orthorhombic Ag8Sn3VTe4S8 (space group Fmm2) by r2SCAN+rVV10 → volume of the unit cell (Z = 4) 2502 Å³
Zn3PI3 (space group Pm) by PET-MAD-S 1.6+D3(BJ) (machine-learned potential) → volume of the unit cell (Z = 1) 202.7 Å³
orthorhombic Hf4MnN2 (space group Cmcm) by r2SCAN → volume of the unit cell (Z = 4) 412.2 Å³
monoclinic Ba4Mn3Hf(PO4)8 (space group C2/m) by r2SCAN+U → volume of the unit cell (Z = 2) 1298 Å³, volume per atom 13.52 Å³
orthorhombic Pb3GeS3Se (space group Pmmm) by mBEEF → volume of the unit cell 207.0 Å³, number of atoms in the cell 8
monoclinic MgRuO4 (space group P2/c) by r2SCAN → volume of the unit cell 127.7 Å³, number of formula units Z 2, volume per atom 10.64 Å³
tetragonal Hf2TiNi (space group P4/mmm) by PBEsol → volume of the unit cell (Z = 1) 68.79 Å³
Sr2Au3Ge (space group R-3m) by SCAN+rVV10 → volume of the unit cell (hexagonal axes) 391.2 Å³, number of formula units Z 3, volume per atom 21.74 Å³
cubic LuCu6Se8 (space group Fm-3m) by SevenNet-l3i5 (machine-learned potential) → volume of the unit cell 1588 Å³, number of atoms in the cell 60
tetragonal BaPbO2S (space group P4/mmm) by PET-OMat-S (machine-learned potential) → volume of the unit cell (5 atoms) 103.3 Å³
orthorhombic Li3Ga (space group Pmma) by r2SCAN → volume of the unit cell 134.1 Å³, number of formula units Z 2
YPd5Be2 (space group I4/mmm) by r2SCAN → volume of the unit cell 227.0 Å³, number of formula units Z 2, volume per atom 14.19 Å³
rhombohedral InGaZnO4 (space group R3m) by PET-OMAD-S (machine-learned potential) → volume of the unit cell (hexagonal axes) 245.6 Å³, number of formula units Z 3
Heusler FeCo2In (space group Fm-3m) by BEEF-vdW → volume of the unit cell 216.2 Å³, number of atoms in the cell 16, volume per atom 13.51 Å³
hexagonal Hf5InSb3 (space group P63/mcm) by r2SCAN → volume of the unit cell (Z = 2) 383.2 Å³
cubic Be4IrIn (space group F-43m) by PET-OMAD-S (machine-learned potential) → volume of the unit cell 254.0 Å³, number of atoms in the cell 24, volume per atom 10.58 Å³